First-principles data

Task: estimate the r2SCAN meta-GGA result for amorphous B0.43H0.24N0.22C0.11 (density 2.698 g/cm³) (remark: a learned potential made the glass).
Answer: static relative permittivity 9.345

Q: What does r2SCAN meta-GGA give for amorphous Ta66Zr22Si12 oxide (remark: a learned potential made the glass)?
A: The static relative permittivity is 16.745.

Task: estimate the r2SCAN meta-GGA result for amorphous Ge31Se44Te25 (remark: a learned potential made the glass).
Answer: static relative permittivity 13.728

Task: estimate the r2SCAN meta-GGA result for amorphous Ta2O5-HfO2-Nb2O5 (36.1 mol% HfO2 and 6.6 mol% Nb2O5, balance Ta2O5) (remark: a learned potential made the glass).
Answer: static relative permittivity 18.307

Q: What does r2SCAN meta-GGA give for amorphous HfO2-ZrO2-ZnO (25 mol% ZrO2 and 8 mol% ZnO, balance HfO2) (remark: a learned potential made the glass)?
A: The static relative permittivity is 20.472.

Task: estimate the r2SCAN meta-GGA result for amorphous Al0.55Si0.45OxNy (N/(N+O) = 0.3) (remark: a learned potential made the glass).
Answer: static relative permittivity 7.58

Q: What does r2SCAN meta-GGA give for amorphous Sn0.65In0.35O1.825 (remark: a learned potential made the glass)?
A: The static relative permittivity is 15.725.

Task: estimate the r2SCAN meta-GGA result for amorphous Al2O3-ZrO2-SiO2-Ta2O5 (22.4 mol% ZrO2, 17.6 mol% SiO2 and 4.8 mol% Ta2O5, balance Al2O3) (remark: a learned potential made the glass).
Answer: static relative permittivity 10.391